At the WC level, Sc3PdPt2Sn3 (space group P-62m) shows a volume of the unit cell of 171.4 Å³, a number of formula units Z of 1 and a volume per atom of 19.04 Å³. At the r²SCAN+SOC level, InGa5B2N8 (space group R3m) shows a unit cell volume (hexagonal axes, 48 atoms) of 504.5 Å³.